First-principles data

Formula, Space group, Functional, Result
Zr4Ta4Si3Ge, Amm2, PET-MAD-S 1.6 (machine-learned potential), unit-cell volume (24 atoms) 439.3 Å³
VW3, P4/mmm, MS2, unit cell volume (4 atoms) 59.47 Å³; volume per atom 14.87 Å³
beta-dicobalt diphosphate, -, r²SCAN, unit cell volume 236.5 Å³; number of atoms in the cell 22
hexagonal CuUSb, #194, MACE-MPA-0 (machine-learned potential), volume of the conventional unit cell 119.3 Å³; number of atoms in the cell 6
SiC, Pnnm, GGA-PBEsol, unit cell volume (8 atoms) 86.62 Å³
β-gallia, #12, r²SCAN, conventional cell volume 211.9 Å³; number of formula units Z 4
monoclinic Hg4TeSeS2, #8, MS2, unit cell volume 462.1 Å³; number of formula units Z 2
monoclinic HgTeSe2, #12, vdW-DF3-opt2, volume of the unit cell 220.2 Å³; number of atoms in the cell 8; volume per atom 27.52 Å³
tetragonal dihafnium nitride (Hf2N), #136, r²SCAN, volume of the conventional unit cell 92.16 Å³; number of atoms in the cell 6
Mg5STe4, I-4m2, PET-MAD-S 1.6+D3(BJ) (machine-learned potential), volume of the conventional unit cell 612.2 Å³; number of formula units Z 2
tetragonal IrAu2Pt2O5, #131, r²SCAN, unit cell volume 267.8 Å³; number of formula units Z 2; volume per atom 13.39 Å³
tetragonal GaIn3Mg4, #123, GGA-PBEsol, unit cell volume 172.2 Å³; number of atoms in the cell 8